Tl2PtI2Cl4 (I4/mmm, tetragonal)
functional: r²SCAN+rVV10
volume of the unit cell (Z = 2): 526.3 Å³

Mg6TiO8 (Fm-3m, cubic)
functional: TM
volume of the unit cell: 598.2 Å³
number of formula units Z: 4

Pt3Se4 (R-3m, rhombohedral)
functional: rev-vdW-DF2
unit cell volume (hexagonal axes): 421.9 Å³
number of atoms in the cell: 21
volume per atom: 20.09 Å³

Ti2Si (P-62m, hexagonal)
functional: PET-MAD-S 1.6 (machine-learned potential)
volume of the unit cell: 141.8 Å³
number of atoms in the cell: 9
volume per atom: 15.75 Å³

HgInGaTe4 (I-4, tetragonal)
functional: GGA-PBE
cell volume: 502.3 Å³
number of atoms in the cell: 14

ScNbN2 (P63/mmc, hexagonal)
functional: r²SCAN
cell volume V (8 atoms): 86.32 Å³

Ru3Sn3As4 (Im-3m, cubic)
functional: r²SCAN
unit-cell volume (Z = 4): 729.2 Å³
volume per atom: 18.23 Å³

NiAuCu2In8 (I4/mmm, tetragonal)
functional: HSE
unit cell volume (Z = 2): 512.5 Å³
volume per atom: 21.35 Å³

Y3Cu2Ga4 (C2/m)
functional: r²SCAN
cell volume V: 351.2 Å³
number of atoms in the cell: 18

Mg3Ge (P63/m, hexagonal)
functional: PET-OMat-S (machine-learned potential)
volume of the unit cell: 168.3 Å³
number of atoms in the cell: 8
volume per atom: 21.03 Å³

SnSi3 (R3m)
functional: GFN1-xTB (tight binding)
unit cell volume (hexagonal axes): 289.5 Å³
number of atoms in the cell: 12
volume per atom: 24.13 Å³

MgPbSe2 (C2/m, monoclinic)
functional: HSE
conventional cell volume (Z = 6): 603.6 Å³